Calculated properties

* In3SbSe3 in R3m: optB86b-vdW net magnetic moment μ 0.00 μB per atom
* YAsSe in Pnma, no. 62: DFT-r2SCAN plasmonic quality factor −ε1/ε2 at 633 nm 0.00, optical reflectance for 633 nm light 47 %, visible light transmittance of a film 10 nm thick 34 %, reflectance difference between polarizations at 633 nm 25 points, avg. imaginary dielectric constant from band-to-band transitions (800–2500 nm) 16.5, spectrally averaged (700–1350 nm) volume-normalised absorption of a small nanosphere in water 3.3 μm² per μm³
* LaRuC in P4/nmm, no. 129: DFT-r2SCAN bulk resistivity × MFP, basal plane 14.14 10⁻¹⁶ Ω m², ρλ along the c-axis 15.87 10⁻¹⁶ Ω m², polycrystalline Poisson's ratio ν (Hill average) 0.295, aggregate compressional wave velocity VP 3.859 km s⁻¹, transverse sound velocity vt of the polycrystalline aggregate 2.081 km s⁻¹, elastic Debye temperature θD 256.0 K
* cobalt ditelluride in P-3m1, no. 164: DFT-PBEsol logarithmically averaged phonon energy ħω_log 11.7 meV, defect-free London length λL 50 nm, clean-limit coherence length 874 nm, λep⟨(ħω)²⟩ 122 meV²
* Co2O(PO4) in I41/amd, no. 141: DFT-PBE volume per atom 10.9 Å³/atom
* BaPrNiO4 in Amm2, no. 38: DFT-r2SCAN volume per atom 13.6 Å³/atom
* Na2SiP2 in Ibam, no. 72, temperature: 300: Boltzmann equation in PET-MAD, on a structure that the potential relaxed and DFT didn't directionally averaged lattice contribution to the thermal conductivity at room temperature (MLFF + BTE) 2.01 W/(m K), lattice thermal conductivity (LTC) along the highest-LTC direction, MLFF-based BTE, 300 K 2.88 W/(m K), smallest eigenvalue of κ_lat (ML potential, phonon BTE, T = 300 K) 1.50 W/(m K), κph anisotropy ratio (max/min, 300 K, MLFF + BTE) 1.92, average isotopically pure lattice thermal conductivity at room temperature (BTE, machine-learning potential) 2.03 W/(m K), avg. phonon linewidth/frequency (300 K, BTE, ML potential) 4.4 %
* L12 Ni3Ge in Pm-3m: PET-OMAD-S (machine-learned potential) K0 208 GPa
* ScAu2 in I4/mmm, no. 139: DFT-PBEsol C13 102.0 GPa, C33 259.7 GPa, C44 63.97 GPa, polycrystalline Poisson's ratio ν (Hill average) 0.331
* AlB2P2As in I-4m2, no. 119: DFT (LDA) enthalpy of formation -0.20 eV atom⁻¹
* La2YAl in Cmcm, no. 63: DFT-r2SCAN calculated band gap 0.00 eV
* Zr3O in P6322: r2SCAN+rVV10 net magnetic moment μ 0.00 μB per atom
* AcBO3 in P21/m, no. 11, temperature: 300: Boltzmann equation in PET-MAD (on a structure that the potential relaxed and DFT didn't) Λ at κ_cum/κL = 0.5 (MLP-based phonon BTE, 300 K) 15.1 nm
* ZrO(SO4) in C2/c: DFT-HSE06 calculated band gap 5.17 eV
* CrB-type LuGa: DFT-PBE net magnetic moment μ 0.00 μB per atom
* nickel(II) tellurite in Pnma, no. 62: r2SCAN+rVV10 enthalpy of formation -1.16 eV atom⁻¹
* Li6Sb2Se3S3 in P1, no. 1: WC (remark: doubtful: it includes the strain energy of another functional's geometry) formation energy referenced to the R-3 phases of Li3SbS3 and Li3SbSe3 4.175 meV per atom
* zinc-blende aluminum monophosphide in F-43m, no. 216, -1% axial strain in the [111] direction: LAK strain energy 1.123 meV per atom, σ (uniaxial, tension positive) -1.723 GPa
* rhombohedral K2Sn2O3: r2SCAN+rVV10 ρ_calc 4.16 g/cm3, decomposition energy ΔEd (compound minus competing phases) 8 meV per atom, E_coh per atom 4.10 eV atom⁻¹ [lab value: density 3.98 g/cm³ (rhombohedral)]
* cubic caesium tin bromide in Pm-3m, no. 221: G0W0 with the Wannier-Mott model (from r2SCAN) lowest G₀W₀-BSE excitation energy at Q = 0 1.18 eV
* platinum disulphide in P-3m1, no. 164, 2D sheet, thickness 1 layer: PET-MAD-S 1.6+D3(BJ) (machine-learned potential) energy of cleavage 0.50 J/m^2
* 3C-SiC in F-43m, -2% uniaxial strain along [110]: DFT-PBEsol mh* (harmonic average over directions) 0.502 m₀, Voigt–Reuss–Hill shear modulus 189.4 GPa, modulus of elasticity (Hill average) 447.5 GPa, strain energy 6.282 meV per atom, σ (uniaxial, tension positive) -9.646 GPa [lab value: unstrained SiC (3C, F-43m): hole mass 0.45 m_e; unstrained SiC (F-43m): Young's modulus 414 GPa (polycrystal, chemically vapor-deposited); unstrained SiC (β, F-43m): shear modulus 168 GPa (single crystal, unrelaxed, resolved on {111}<110> slip system, from measured elastic constants)]
* Mg2ScTaO6 in R-3, no. 148: DFT-HSE06 calculated lowest direct bandgap 6.21 eV
* LaNiAm2O6 in P2/m: DFT-r2SCAN net magnetic moment μ 1.10 μB per atom